First-principles data

Y5Zr (space group Amm2) by DFT (r2SCAN) (remark: metallic, and in good metals electrons carry most of the heat) => bulk-to-shear modulus ratio 1.70, speed of sound (longitudinal) 4.19 km s⁻¹, vt 2.40 km s⁻¹, Debye velocity 2.67 km s⁻¹, θD 252 K, κL,min 0.50 W/(m·K)
pentacene (C22H14) (space group P21), point defect N_C, 2a site at (0.4, 0.46, 0.58) by r2SCAN+rVV10 with HSE06 band edges => 0–0 transition energy for electron capture starting from charge state +1 1.77 eV, dFC (electron capture, initial charge state +1) 0.13 eV, mean phonon energy ħω for electron capture at q = +1 162 meV, lower-bound estimate of the Huang–Rhys parameter S for electron trapping in charge state +1 0.8, classical nonradiative multiphonon (NMP) barrier for electron capture in charge state +1 5.04 eV, peak emission energy Eem for electron capture at charge +1 (if radiative) 1.64 eV
Hf2Ge (space group I4/mcm), +4.5% shear, axes [001] and [110] by AM05 => DOS within ~0.2 eV of EF 0.390 states/eV per atom
Y2Ni4CuGa3 (space group P-4m2) by DFT (r2SCAN) => average volume per atom 15.6 Å³/atom
PrCd(110)/ZnSe(110) interface by r2SCAN+rVV10 (remark: this method failed a lab check: work of separation) => interfacial work of separation 1.62 J/m^2
Fe7Al2 (space group P-3m1), point defect V_Fe^0 (next to 8 Fe), supercell size: 36 atoms by DFT-PBEsol => maximum displacement of a host atom from its unrelaxed position 0.139 angstrom
SrBiS2F (space group P4/nmm) by HSE06 with spin–orbit coupling => intrinsic Seebeck coefficient at 600 K -152 μV/K, intrinsic Seebeck coefficient at 900 K -122 μV/K
Cu2AuSiS4 (space group I-42m) by DFT (r2SCAN) => ε2^inter(0.5 eV) 13, ε2^inter(0.75 eV) 13, ε2^inter(1 eV) 6.2, ε2^inter(1.25 eV) 3.1, ε2^inter(1.5 eV) 1.3, ε2^inter(2 eV) 0.57
Sc3TiFe8 (space group R3m) by r2SCAN+rVV10 (remark: doubtful) => DOS within ~0.4 eV of EF 0.523 states/eV per atom, spin polarization near the Fermi level -22.26 %, largest single-site spin moment (m_max) 2.517 Bohr magnetons
Y2W2O9 (space group P21/c) by DFT (r2SCAN) => bulk-to-shear modulus ratio 2.31, speed of sound (longitudinal) 5.47 km s⁻¹, vt 2.86 km s⁻¹, Debye velocity 3.20 km s⁻¹, θD 415 K, κL,min 1.2 W/(m·K)
AgTaO3 (space group R-3c), interstitial Ag, in equilibrium with the phases into which the crystal would decompose by r2SCAN with HSE06 band edges => formation energy for EF in the middle of the band gap 3.34 eV
Au2Ag12In5 (space group C2/m), (110) surface, 13.3 Å film by DFT-PBEsol (remark: doubtful) => DOS within ~0.2 eV of EF 0.327 states/eV per atom
BaCo(SO4)2 (space group P-1) by r2SCAN+U (remark: without LO-TO splitting) => highest phonon wavenumber at q = 0 (without LO–TO splitting) 1220 cm-1
orthorhombic tin(II) selenide (space group Pnma), point defect Sn_i, in the growth regime where the defect forms most readily by r2SCAN+rVV10 with HSE06 band edges => formation energy in the +4 charge state with the Fermi level at the valence band maximum 1.22 eV, formation energy in the +1 charge state with the Fermi level at the valence band maximum 1.80 eV, formation energy in the 0 charge state with the Fermi level at the valence band maximum 2.70 eV
HgBeSe2 (space group I-42d) by r2SCAN with spin–orbit coupling => intrinsic σ/τ along the a axis at 900 K 0.0018 ×10¹⁸ per Ω m s, undoped conductivity σ along lattice vector c divided by scattering time τ at 900 K 0.0014 ×10¹⁸ per Ω m s
C8H9CoNO6 (space group P-1) by r2SCAN+rVV10 => ΔE_hull 127 meV/atom, atomization energy per atom 5.00 eV/atom, ρ 2.01 g/cm3
diindium pentatelluride(I), XPS Te 3d signal, reference: NiTe2, in space group 164 by DFT (r2SCAN) => BE relative to the VBM 572.35 eV, core-level binding energy shift -0.27 eV, initial-state CLS -0.88 eV, final-state contribution to the core-level shift 0.62 eV
MgIn2F4(0 1 0) surface (space group C2/c), 2 F termination above 2 In, from the bulk band edges by DFT (r2SCAN) => VBM depth below vacuum 4.14 eV
PbFCl-type zirconium oxide sulfide, hole carriers by r2SCAN with spin–orbit coupling => (S²σ/τ)_max at T = 300 K 7.0 ×10¹⁰ W/(m K² s), (S²σ/τ)_max at T = 600 K 20 ×10¹⁰ W/(m K² s), (S²σ/τ)_max at T = 900 K 34 ×10¹⁰ W/(m K² s)
Sr2FeOsO6 (space group Fm-3m) by r2SCAN+U => ∂Eg/∂p -3.3 meV/GPa, computed volume deformation potential of the band gap aV 0.59 eV, computed logarithmic volume derivative of the minimum direct bandgap -0.36 eV, logarithmic volume derivative of the magnetic moment 0.14, bulk modulus 178 GPa
Mn5Fe (space group Cmmm) by PBEsol+DMFT at 600 K with a fixed double counting, paramagnetic => paramagnetic DMFT band gap 0.0 eV, largest equal-time local moment ⟨m_z²⟩^(1/2) from dynamical mean-field theory (DMFT) 3.45 Bohr magnetons, maximum persistent local magnetic moment along one axis in the paramagnetic state (DMFT) 3.17 Bohr magnetons
α-elemental tin (space group Fd-3m), dilute Ge impurity by DFT (r2SCAN) (remark: it replaces Sn) => heat of solution ΔH_sol from the pure element 0.21 eV, enthalpy of solution at saturation 0.21 eV, solute-induced volume change -13.6 Å³ per solute atom
La3PtO7 (space group Cmcm) by DFT (r2SCAN) => ⟨V_Bader⟩(La) 18.1 Å3, ⟨V_Bader⟩(Pt) 12.1 Å3, ⟨V_Bader⟩(O) 13.4 Å3
PrMgSi2 (space group I41/amd) by DFT (r2SCAN) => maximum ρλ over the transport axes 60.2 ×10⁻¹⁶ Ω m²
Lu2Ti2O7 (space group C2/m), +1.5% uniaxial strain along [001] by DFT (r2SCAN) => min. optical phonon freq. at Γ (imag. as negative) 102.2 cm-1
Mg6CrVO8 (space group P4/mmm) by r2SCAN+U => volume-normalized absorption cross section of a small nanosphere in water (400–700 nm) 1.1 μm²/μm³, volume-normalized absorption cross section of a small nanosphere in water (700–1350 nm) 9.3 μm²/μm³
CaScGa (space group P4/nmm) by DFT (r2SCAN) => real part of the dielectric function at 633 nm 3.0, imaginary part of the dielectric function at 633 nm 15
InGa7O12 (space group P-1), Pr on In's site, in the growth that favours it most by r2SCAN with HSE06 band edges => formation energy in the 0 charge state with the Fermi level at the valence band maximum 1.50 eV
tungsten telluride (WTe2) (space group P-6m2), hole carriers by HSE06 with spin–orbit coupling => thermoelectric power (TEP) at 300 K with doping of 1e+18 per cubic centimetre 459 μV/K, thermoelectric power (TEP) at 300 K with doping of 1e+19 per cubic centimetre 266 μV/K, thermoelectric power (TEP) at 300 K with doping of 1e+20 per cubic centimetre 95 μV/K, thermoelectric power (TEP) at 300 K with doping of 1e+21 per cubic centimetre 24 μV/K
HfNiAs (space group P63/mmc) by PET-OMat-S (machine-learned potential) => min. optical phonon freq. at Γ (imag. as negative) 91.37 cm-1
h-boron nitride (space group P63/mmc), point defect Si_B by r2SCAN+rVV10 with HSE06 band edges (remark: The perfect crystal gains by a distortion that a defect or a carrier set off in another calculation, so it is probably unstable at 0 K, and these numbers are for the undistorted form) => transition level ε(0/+1) measured from the VBM 2.47 eV, donor ionization energy (0/+1) 2.40 eV, acceptor ionization energy (-1/0) 3.18 eV, transition level ε(-1/0) measured down from the CBM 1.69 eV; vs measured: BN (h-BN, P63/mmc): defect level below the conduction band = 1.2 eV (film, for Si, donor, approximate, measured above 700 K, temperature-dependent resistivity); BN (hexagonal, P63/mmc): defect level below the conduction band = 1.2 eV (film, for Si, donor, measured above 700 K, temperature-dependent resistivity)
α-quartz GeO2 (space group P3121), N on O's site next to Y on Ge's site by PBE0 (remark: N_O–Y_Ge can rearrange into a lower defect; the host may rearrange around N_O–Y_Ge(+1); the host may rearrange around N_O–Y_Ge(+2)) => transition level ε(+1/+2) measured from the VBM 2.18 eV